Computed values

- tetragonal chromium monoboride: GGA-PBE cell volume (16 atoms) 133.4 Å³, volume per atom 8.340 Å³
- Bi3O4I [C2/c]: r2SCAN+D4 cell volume 664.6 Å³, number of formula units Z 4
- In3Ga4PAs6 [Cm]: GGA-PBEsol cell volume 687.6 Å³, number of atoms in the cell 28, volume per atom 24.56 Å³
- lithium rhenate(VII) [Cmc2_1]: r2SCAN+U cell volume (Z = 4) 472.1 Å³
- Ba2MgS2BrCl [I4mm]: HSE cell volume (Z = 2) 400.5 Å³
- hexagonal P4O10 [R3c]: BEEF-vdW cell volume (hexagonal axes, 84 atoms) 1292 Å³
- PtAg [Pmmn]: GGA-PBEsol cell volume (4 atoms) 63.09 Å³
- FeRu3 [I4/mmm]: GGA-PBEsol cell volume 101.9 Å³, number of atoms in the cell 8
- Mg2ZrCu [I4/mmm]: EAM (force field) cell volume 302.1 Å³, number of atoms in the cell 16
- In3Al2P2Sb3 [R3m]: HSE cell volume (hexagonal axes) 865.2 Å³, number of formula units Z 3, volume per atom 28.84 Å³
- YTaBr2Cl6 [P1]: PET-MAD-S 1.6+D3(BJ) (machine-learned potential) cell volume (10 atoms) 291.6 Å³
- SrEuAu2Zn4Ge2 [Amm2]: r²SCAN cell volume 403.0 Å³, number of formula units Z 2
- Sr3HfV2O9 [C2]: r2SCAN+U cell volume 368.7 Å³, number of atoms in the cell 30, volume per atom 12.29 Å³
- Ta2MoRe [Fm-3m]: r²SCAN cell volume 262.8 Å³, number of formula units Z 4, volume per atom 16.42 Å³
- Fe2Pd2Ni5 [C2/m]: r²SCAN cell volume (Z = 2) 214.6 Å³
- InGaPAs [Pmm2]: GGA-PBEsol cell volume (4 atoms) 95.84 Å³